Computed values

With DFT (PBEsol), we obtain for tetragonal Ba2TiZrO6 (space group No. 123) a volume of the unit cell of 136.5 Å³ and a number of formula units Z of 1.
With DFT (PBEsol), we obtain for tetragonal SrCoHgGa2 (space group No. 123) a volume of the unit cell of 104.7 Å³ and a number of atoms in the cell of 5.
With DFT (r2SCAN), we obtain for WC-type molybdenum phosphide a unit-cell volume (2 atoms) of 28.84 Å³ and a volume per atom of 14.42 Å³.
With EAM (force field), we obtain for D022 tantalum trialuminide a unit cell volume (Z = 2) of 134.7 Å³.
Calculations on monoclinic Mg3Cu6Al2Ga (space group No. 12) with optPBE-vdW yield a unit cell volume (24 atoms) of 348.9 Å³.
With DFT (r2SCAN), we obtain for Ruddlesden–Popper Li2SrTa2O7 (space group No. 139) a cell volume (Z = 2) of 283.6 Å³.
With HISS+SOC, we obtain for tetragonal Pt3Zn (space group No. 139) a unit cell volume (Z = 2) of 117.7 Å³.
Calculations on trigonal Ti3In2C2 (space group No. 164) with DFT (r2SCAN) yield a unit-cell volume (Z = 1) of 105.1 Å³.
Calculations on RbPb (space group I41/acd) with DFT (r2SCAN) yield a cell volume (Z = 32) of 2832 Å³.
Calculations on tetragonal Nb2Ir2GaBi (space group No. 122) with DFT (PBEsol) yield a cell volume of 461.6 Å³ and a number of formula units Z of 4.
Calculations on tetragonal CsInI2 (space group No. 129) with hybrid DFT (HSE06) yield a unit cell volume of 470.8 Å³, a number of formula units Z of 2 and a volume per atom of 58.85 Å³.
Calculations on CaPb2Sb2 (space group P-3m1) with PET-MAD-S 1.6 (machine-learned potential) yield a unit cell volume of 170.0 Å³ and a number of atoms in the cell of 5.
Calculations on TiMoB4 (space group Immm) with DFT (r2SCAN) yield a unit cell volume of 102.8 Å³ and a number of formula units Z of 2.
Calculations on orthorhombic Sn4CGe3 (space group No. 38) with hybrid DFT (HSE06) yield a cell volume of 409.6 Å³ and a number of formula units Z of 2.
With PBE+D3(BJ), we obtain for monoclinic TaTi2SnSe8 (space group No. 10) a unit cell volume (Z = 1) of 269.6 Å³ and a volume per atom of 22.47 Å³.
With DFT (PBE), we obtain for trigonal TiNb2CN2 (space group No. 164) a volume of the unit cell (6 atoms) of 63.50 Å³ and a volume per atom of 10.58 Å³.
Calculations on BaAg2Se2 (space group P-3m1) with DFT (PBE) yield a unit cell volume (5 atoms) of 136.7 Å³.
With DFT (r2SCAN), we obtain for hexagonal Rb4P2O7 (space group No. 194) a unit cell volume of 500.2 Å³, a number of atoms in the cell of 26 and a volume per atom of 19.24 Å³.
Calculations on tetragonal Ca3Zn (space group No. 123) with DFT (r2SCAN) yield a unit cell volume of 133.9 Å³ and a number of atoms in the cell of 4.
With PET-OMat-S (machine-learned potential), we obtain for tetragonal PtAl4Si (space group No. 123) a unit-cell volume of 106.0 Å³ and a number of formula units Z of 1.
Calculations on MgCd5S3Se3 (space group P3m1) with PET-MAD-S 1.6+D3(BJ) (machine-learned potential) yield a conventional cell volume of 313.8 Å³ and a number of formula units Z of 1.
With DFT (r2SCAN), we obtain for tetragonal beryllium silicate (space group No. 122) a unit-cell volume (Z = 4) of 227.1 Å³.
Calculations on AlVO4 (space group Cmcm) with DFT (LDA) yield a conventional cell volume (Z = 4) of 251.7 Å³ and a volume per atom of 10.49 Å³.
With DFT (PBEsol), we obtain for monoclinic ZrPdTe2S2 (space group No. 10) a conventional cell volume of 132.4 Å³ and a number of atoms in the cell of 6.
With CAM-B3LYP, we obtain for monoclinic Hg3SSe2 (space group No. 15) (remark: doubtful: it relaxed to a cell whose proportions differ from the given one's by over 8%) a unit cell volume of 798.5 Å³, a number of atoms in the cell of 24 and a volume per atom of 33.27 Å³.
With DFT (PBEsol), we obtain for D019 Ti3In a cell volume (8 atoms) of 139.7 Å³.
With r²SCAN+rVV10, we obtain for orthorhombic Hg4Se3S (space group No. 31) a cell volume of 450.1 Å³ and a number of formula units Z of 2.
Calculations on hexagonal Mg3PdAl3Sn2 (space group No. 189) with vdW-DF3-opt2 yield a unit cell volume of 180.7 Å³ and a number of formula units Z of 1.
With r²SCANh, we obtain for RhGe (space group Pnma) a cell volume V of 119.0 Å³, a number of formula units Z of 4 and a volume per atom of 14.87 Å³.
With DFT (PBEsol), we obtain for rhombohedral BeCdSSe (space group No. 160) a unit cell volume (hexagonal axes, Z = 3) of 246.4 Å³.
Calculations on LiCoAl2 (space group P4/mmm) with DFT (r2SCAN) yield a cell volume V (Z = 1) of 52.12 Å³.
Calculations on Zn2TaNb3Ge4Sb2 (space group I4mm) with DFT (PBEsol) yield a volume of the unit cell (24 atoms) of 430.2 Å³ and a volume per atom of 17.92 Å³.